Calculated properties

compound; symmetry; functional; volume of the conventional unit cell [Å³]; number of formula units Z
ZnZrY2; P4mm; DFT-LDA; 92.62; 1